compound	space group	theory	result
NbVSSe₃	P3m1	rev-vdW-DF2	cell volume 119.6 Å³; number of atoms in the cell 6
α-AgF₂	-	r2SCAN+D3(BJ)	volume of the unit cell 163.5 Å³; number of atoms in the cell 12
Ca₆Zn₅Ga	Cmmm	PET-OMat-S (machine-learned potential)	conventional cell volume (Z = 2) 599.3 Å³; volume per atom 24.97 Å³
PtSnO	P1̄	r2SCAN+rVV10	volume of the conventional unit cell (72 atoms) 1086 Å³; volume per atom 15.08 Å³
Cs₂HgTe₂	I4/mmm	HSE06	volume of the conventional unit cell 583.2 Å³; number of formula units Z 2; volume per atom 58.32 Å³
MgLu₃O	Pm3̄m	LAK	conventional cell volume 105.6 Å³; number of atoms in the cell 5; volume per atom 21.12 Å³
NbW₂MoC₄	Cmm2	r2SCAN+SOC	unit cell volume 170.6 Å³; number of formula units Z 2
fcc Sb	-	PET-OMAD-S (machine-learned potential)	conventional cell volume (4 atoms) 104.7 Å³